B6CrO18Sr6Y in R-3, rhombohedral, at 600 K by r2SCAN+U => κL ∥ a (within one 100 nm grain) 1.2 W m-1 K-1, single-grain lattice thermal conductivity κl (b axis, 100 nm grain) 1.2 W m-1 K-1, lattice thermal conductivity along the c axis within a single 100 nm grain 1.4 W m-1 K-1
mullite-type LaMn2O5, at 300 K by r2SCAN+U => third-order force as a percentage of the second-order force for classical thermal displacements 14, four-phonon scattering as a percentage of all scattering of heat-carrying phonons 2, percentage of κ_lat carried by phonon coherences 3
AuCo2Hf in P4/mmm, tetragonal by r2SCAN meta-GGA => magnitude of ms(Hf) with SOC 0.23 Bohr magnetons, magnitude of ms(Co) with SOC 0.82 Bohr magnetons, spin contribution to the total magnetic moment with SOC 0.96 μB per formula unit
As3F4PSr4 in Cm, monoclinic by HSE06 hybrid DFT => formation energy per atom -2.4 eV/atom
MoO5V in P1, triclinic by r2SCAN+U+rVV10 => electron DOS mass mde 3.5 m₀, Nc at 300 K 1.6e+20 per cm³, separation between the lowest conduction band and the next one of the same spin 0.12 eV, absolute energy difference between the majority- and minority-spin conduction band edges 0.14 eV, effective mass of holes 17 m₀, density-of-states mass md* for holes 9.4 m₀
TiSiO4 in I-4 by r2SCAN meta-GGA => cell volume per atom 21 A^3/atom
Al2CoO8Te in Cmmm, orthorhombic, (010) face, 9.5 Å film by r2SCAN meta-GGA => CBM depth below vacuum 7.5 eV
GaF3 in Cmcm, at 600 K by r2SCAN meta-GGA => lattice thermal conductivity along the a axis 2.9 W m-1 K-1, lattice thermal conductivity along the b axis 2.6 W m-1 K-1, κL along c 3.5 W m-1 K-1
GeSr2Zn2 in C2/m, monoclinic by r2SCAN meta-GGA => 450 nm reflectance 41 %, 550 nm reflectance 46 %, 633 nm reflectance 48 %, 650 nm reflectance 48 %
InPS4 in P21/c by r2SCAN+rVV10 => electron effective mass m* 0.75 m₀
C17H17NO2S in P-1, triclinic by r2SCAN+rVV10 => size of the S NMR quadrupolar coupling CQ 10.6 MHz, highest NQR transition frequency for S 5.34 MHz
O2Te in Pnma, orthorhombic by HSE06 hybrid DFT => calculated bandgap 4.3 eV [lab value: O2Te (α, P41212): optical gap = 3.75 eV]
Pnma MoO3(100) on P21/m HfSe3(001) by r2SCAN+rVV10 => work of separation per unit area 0.28 J/m^2, shortest distance across the interface 3.24 Å, interface dipole Δ 1.35 eV
CoRu2Sc3, (110)-cut slab, about 9 Å thick ({110} on the underlying cubic axes), with Mg for the outermost Co by HSE06 hybrid DFT => vacuum work function 4.0 eV
Cl2SiTb2 in P-3m1, trigonal, Zr_Tb center, in the growth that favours it most by r2SCAN+rVV10 with HSE06 band edges => formation energy (EF = Eg/2) 1.02 eV
ClGd2H2I3 in P3m1, trigonal by r2SCAN+rVV10 => magnitude of ms(Gd) with SOC 6.85 Bohr magnetons
BCaO4Sc in Pnma, orthorhombic by r2SCAN meta-GGA => RMS atomic displacement (B, a axis, 298 K) 0.073 Å, b-axis RMS displacement of B at 298 K 0.077 Å, r.m.s. amplitude of thermal vibration of B along the c-axis at T = 298 K 0.078 Å, RMS atomic displacement (O, a axis, 298 K) 0.082 Å, b-axis RMS displacement of O at 298 K 0.093 Å, r.m.s. amplitude of thermal vibration of O along the c-axis at T = 298 K 0.098 Å
GaInMgY in Pmmm, orthorhombic by r2SCAN meta-GGA => plasma frequency 5.28 eV, Fermi velocity vF (rms) 8.99 ×10⁵ m/s, λ × ρ0 16.6 ×10⁻¹⁶ Ω m², lowest Drude plasma frequency 5.20 eV, maximum Drude plasma frequency 5.36 eV, ρλ product along the best axis 15.8 ×10⁻¹⁶ Ω m²
K2[B(OH)3](C2O4) in Pnma, orthorhombic by r2SCAN+rVV10 => elastic constant C11 79.4 GPa, elastic constant C12 16.5 GPa, elastic constant C13 44.2 GPa, elastic constant C22 29.2 GPa, elastic constant C23 19.3 GPa, elastic constant C33 92.0 GPa
double perovskite O6OsSr2Y, at 300 K by r2SCAN meta-GGA => 50% quantile of the κL-weighted phonon frequency distribution for a 100 nm grain size 68 1/cm, 90% quantile of the κL-weighted phonon frequency distribution for a 100 nm grain size 196 1/cm
AsCa2NZn in P21/m, monoclinic by r2SCAN meta-GGA => vibrational Helmholtz free energy at 50 K 41 meV atom⁻¹, vibrational Helmholtz free energy at 100 K 38 meV atom⁻¹, vibrational Helmholtz free energy at 200 K 23 meV atom⁻¹, vibrational Helmholtz free energy at 298 K -3 meV atom⁻¹, vibrational Helmholtz free energy at 600 K -121 meV atom⁻¹, vibrational Helmholtz free energy at 1000 K -336 meV atom⁻¹
Cl2CuF2K2 in Cmce, orthorhombic by r2SCAN + SOC => spin magnetization 0.08 T
As2Bi5In7 in R3m, rhombohedral by r2SCAN meta-GGA => cell volume per atom 36 A^3/atom
Ho5Mg24 in I-43m, cubic by r2SCAN meta-GGA => avg. Bader vol. (Ho) 25.3 Å³, avg. Bader vol. (Mg) 20.6 Å³